MACE-MPA-0 (machine-learned potential) predicts that La4 O4 S3 Te1 (Cm) has a cell volume (Z = 2) of 494.6 Å³.
LDA predicts that Cl1 Cs2 Hf1 P1 (P-6m2) has a unit cell volume (5 atoms) of 182.0 Å³ and a volume per atom of 36.41 Å³.
r2SCAN gives Fe3In4 (C2/m) a unit cell volume of 272.3 Å³, a number of atoms in the cell of 14 and a volume per atom of 19.45 Å³.
vdW-DF-cx gives Al1 Au1 Mn3 O8 (Cm) a volume of the conventional unit cell of 270.2 Å³ and a number of formula units Z of 2.
PBE gives rock-salt ZrN (Fm-3m) a volume of the conventional unit cell (8 atoms) of 97.09 Å³.
r2SCAN predicts that CrB-type PrNi has a unit cell volume of 177.3 Å³ and a number of atoms in the cell of 8.
r²SCAN+U+rVV10 gives Fe3 I4 S1 (P1) a volume of the conventional unit cell (32 atoms) of 1100 Å³ and a volume per atom of 34.39 Å³.
r2SCAN predicts that Mn2 Ni1 Te4 (Fd-3m) has a volume of the unit cell of 1403 Å³ and a number of atoms in the cell of 56.
HISS+SOC predicts that Ag1 Cu2 Se4 V1 (P-42m) has a unit cell volume (8 atoms) of 200.4 Å³.
SCAN+rVV10 predicts that Al2 Mn1 V1 (Imm2) has a conventional cell volume (8 atoms) of 100.5 Å³.
HSE06 gives Hf9 Ni11 (I4/m) a volume of the unit cell (Z = 2) of 620.0 Å³ and a volume per atom of 15.50 Å³.
rVV10 gives Mo1 S8 Ti1 W2 (P3m1) a unit cell volume (12 atoms) of 225.7 Å³.
MACE-MPA-0+D3(BJ) (machine-learned potential) predicts that Ge1 S6 Sc2 Si1 (R3) has a unit cell volume (hexagonal axes) of 616.8 Å³ and a number of formula units Z of 3.
r2SCAN gives Cr1 Mn1 Mo1 O6 (P42nm) a unit cell volume (18 atoms) of 181.4 Å³ and a volume per atom of 10.08 Å³.
r2SCAN gives Sc4C2S (Cmcm) a cell volume of 434.3 Å³ and a number of formula units Z of 4.
BLYP predicts that C1 In1 Ta1 Ti1 (P-6m2) has a cell volume V of 128.2 Å³ and a number of formula units Z of 2.